## Sc$_2$Hf$_5$NbN$_8$(10$\bar{1}$0) (#164)
RPBE results
adsorption energy of OH by RPBE: -2.18 eV